First-principles data

DFT (r2SCAN) predicts that a disordered solid solution of LiNb0.625Ta0.375O3 (space group R3c) has a formation energy of -2.85 eV/atom.
DFT (r2SCAN) gives HgIn2Te4 (space group R3) a density ρ of 5.74 g/cc, a decomposition energy (negative if stable) of 11 meV/atom and a cohesive energy E_c of 2.45 eV/atom. Experiment gives HgIn2Te4 (defect chalcopyrite, I-4) a density of 6.3 g/cm³ (structure assignment uncertain).